r2SCAN+U and HSE06 run on Sr3Fe2TeO9 [P-3m1] finished: highest polar LO phonon frequency = 788 cm^-1
r²SCAN run on MgCd7O8 [P3m1] finished: highest polar LO phonon frequency = 532 cm^-1
r²SCAN run on Zn8TeSe7 [F-43m] finished: highest polar LO phonon frequency = 242 cm^-1
r²SCAN run on ZrYO3 [No. 5] finished: highest polar LO phonon frequency = 631 cm^-1
r²SCAN run on AuBi3O6 [No. 10] finished: highest polar LO phonon frequency = 611 cm^-1
PBEsol+U run on Ba4AgF10 [R-3m] finished: highest polar LO phonon frequency = 448 cm^-1
r2SCAN+U and HSE06 run on MoNaRb2F6 [No. 225] finished: highest polar LO phonon frequency = 537 cm^-1
r²SCAN run on Mg2FeH6 [Fm-3m] finished: highest polar LO phonon frequency = 1896 cm^-1
r²SCAN run on SnHf3Sr4O12 [No. 2] finished: highest polar LO phonon frequency = 717 cm^-1
r2SCAN and HSE06 run on Gd2Si2O7 [C2/m] finished: highest polar LO phonon frequency = 1129 cm^-1
r2SCAN and HSE06 run on CuBaP2O7 [No. 2] finished: highest polar LO phonon frequency = 1251 cm^-1
r²SCAN run on Cu2ZnZrS4 [I-42m] finished: highest polar LO phonon frequency = 392 cm^-1
r2SCAN and r2SCAN+rVV10 run on Au2SrGeSe2S2 [No. 5] finished: highest polar LO phonon frequency = 376 cm^-1
r2SCAN+U and HSE06 run on TlMnF4·H2O [No. 15] finished: highest polar LO phonon frequency = 3605 cm^-1
r2SCAN and r2SCAN+rVV10 run on Tl5Se2Br [I4/mcm] finished: highest polar LO phonon frequency = 134 cm^-1
r2SCAN and HSE06 run on MgCuCaF6 [No. 163] finished: highest polar LO phonon frequency = 558 cm^-1
r²SCAN run on zinc dichromate (ZnCr2O7) [No. 4] finished: highest polar LO phonon frequency = 1085 cm^-1
r2SCAN and r2SCAN+rVV10 run on MoW2Te6 [No. 156] finished: highest polar LO phonon frequency = 293 cm^-1
r2SCAN+U and HSE06 run on Sc2MnO4 [No. 227] finished: highest polar LO phonon frequency = 684 cm^-1
r2SCAN+U and HSE06 run on CuCo2As2O8 [No. 2] finished: highest polar LO phonon frequency = 911 cm^-1
r2SCAN+U and HSE06 run on Ti3O5F [No. 2] finished: highest polar LO phonon frequency = 846 cm^-1
r2SCAN and r2SCAN+rVV10 run on AlPSe3S [P1] finished: highest polar LO phonon frequency = 529 cm^-1
r2SCAN and r2SCAN+rVV10 run on Cr2PtO8 [No. 12] finished: highest polar LO phonon frequency = 1096 cm^-1
r²SCAN run on barium hexafluoroplumbate (BaPbF6) [No. 148] finished: highest polar LO phonon frequency = 525 cm^-1